Computed values

Within PET-OMat-S (machine-learned potential), HfVO4 [I-4m2] is found to have a cell volume V of 153.8 Å³, a number of formula units Z of 2 and a volume per atom of 12.81 Å³.

Within r2SCAN, LiTiNO [Pmmn] is found to have a cell volume V (8 atoms) of 72.62 Å³.

monoclinic HfReSn₂S₈ [C2/m, No. 12] was studied in PET-MAD-S 1.6 (machine-learned potential), where its cell volume V (Z = 2) equals 550.3 Å³ and its volume per atom equals 22.93 Å³.

tetragonal MnNi₄Be₂Ga [P4/nmm, No. 129] was studied in r2SCAN, where its cell volume V (Z = 2) equals 165.1 Å³ and its volume per atom equals 10.32 Å³.

orthorhombic PdS₂ [Pbca, No. 61] was studied in PBE+D3(BJ), where its cell volume V (12 atoms) equals 218.6 Å³.

Tm3YO6 [R-3] was studied in PBE, where its cell volume V (hexagonal axes, Z = 6) equals 876.0 Å³.

Within LDA, tetragonal KLaTi₂O₆ [P4/mmm, No. 123] is found to have a cell volume V of 114.9 Å³, a number of formula units Z of 1 and a volume per atom of 11.49 Å³.

Within PBEsol, tetragonal CuO [P4₂/mmc, No. 131] is found to have a cell volume V of 42.79 Å³ and a number of formula units Z of 2.

Within r2SCAN+U, orthorhombic CaYNiF₇ [Pca2₁, No. 29] is found to have a cell volume V of 995.2 Å³ and a number of formula units Z of 8.

trigonal NiPtSn₂ [P3̄m1, No. 164] was studied in LDA, where its cell volume V equals 71.94 Å³ and its number of formula units Z equals 1.

monoclinic NbMoS₄ [Pm, No. 6] was studied in GFN1-xTB (tight binding), where its cell volume V (Z = 1) equals 99.21 Å³.

spinel LiTi₂O₄ was studied in PBEsol, where its cell volume V equals 583.9 Å³ and its number of atoms in the cell equals 56.

Within PBEsol, NbO2 [C2/m] is found to have a cell volume V (24 atoms) of 319.8 Å³.

monoclinic TlGaSSe [C2/m, No. 12] was studied in rVV10, where its cell volume V (16 atoms) equals 413.7 Å³.

orthorhombic Ba₃La [Pmm2, No. 25] was studied in HSE06, where its cell volume V (4 atoms) equals 226.6 Å³.

Within r2SCAN, orthorhombic BaCrF₅ [P2₁2₁2₁, No. 19] is found to have a cell volume V of 390.3 Å³ and a number of formula units Z of 4.